First-principles data

r2SCAN gives Pd₂PtGa₂ (Cmc2₁, orthorhombic) a resistivity times mean free path along worst axis of 18.5 ×10⁻¹⁶ Ω m². r2SCAN predicts that Mg₅Zn₂ (C2/c, monoclinic) has a resistivity times mean free path along worst axis of 17.1 ×10⁻¹⁶ Ω m². r2SCAN gives Ca₇Cu₃ (P6₃mc, hexagonal) a resistivity times mean free path along worst axis of 25.3 ×10⁻¹⁶ Ω m². r2SCAN predicts that Ho3Pt4 (R-3) has a resistivity times mean free path along worst axis of 29.2 ×10⁻¹⁶ Ω m². r2SCAN predicts that Y6ZnS5 (C2/m) has a resistivity times mean free path along worst axis of 27.5 ×10⁻¹⁶ Ω m². r2SCAN gives MgPd6Pt5 (Cmmm) a resistivity times mean free path along worst axis of 10.4 ×10⁻¹⁶ Ω m². r2SCAN gives W₂Ir₅Pt (Amm2, orthorhombic) a resistivity times mean free path along worst axis of 13.9 ×10⁻¹⁶ Ω m². r2SCAN predicts that BaPd2Pt (R-3m) has a resistivity times mean free path along worst axis of 41.7 ×10⁻¹⁶ Ω m². r2SCAN gives Ba2GaSn3 (Cm) a resistivity times mean free path along worst axis of 37.2 ×10⁻¹⁶ Ω m². r2SCAN predicts that Sr₃Mg₂Ga₉ (Immm, orthorhombic) has a resistivity times mean free path along worst axis of 24.6 ×10⁻¹⁶ Ω m². r2SCAN predicts that MnTi3S6 (P-31c) has a resistivity times mean free path along worst axis of 90.0 ×10⁻¹⁶ Ω m² and a spin polarisation of current of -61 %. r2SCAN gives NbCrB₄ (Immm, orthorhombic) a resistivity times mean free path along worst axis of 22.2 ×10⁻¹⁶ Ω m².